Computed values

Crystal	Space group	Theory	Result
TiZrCSb	P-3m1, trigonal	r2SCAN meta-GGA	energy above hull (E_hull) 85 meV/atom; E_coh 5.95 eV atom⁻¹; total DOS at the Fermi energy 0.65 per eV per atom; bare Sommerfeld coefficient 6.16 mJ/(mol K²); ρ_calc 6.88 g cm⁻³; E_form (SOC) -0.812 eV atom⁻¹
ZnPd2Ba2	C2/c, monoclinic	r2SCAN meta-GGA	energy above hull (E_hull) 31 meV/atom; E_coh 3.28 eV atom⁻¹; total DOS at the Fermi energy 0.61 per eV per atom; bare Sommerfeld coefficient 7.15 mJ/(mol K²); ρ_calc 6.95 g cm⁻³
La2BC	C2/m, monoclinic	r²SCAN+rVV10	energy above hull (E_hull) 0.0 meV/atom; E_coh 6.02 eV atom⁻¹; total DOS at the Fermi energy 0.70 per eV per atom; bare Sommerfeld coefficient 6.56 mJ/(mol K²); ρ_calc 5.26 g cm⁻³
TiRuRhPt	Pmmm	r2SCAN meta-GGA	energy above hull (E_hull) 55 meV/atom; E_coh 6.18 eV atom⁻¹; total DOS at the Fermi energy 0.83 per eV per atom; bare Sommerfeld coefficient 7.80 mJ/(mol K²); ρ_calc 13.02 g cm⁻³; E_form (SOC) -0.659 eV atom⁻¹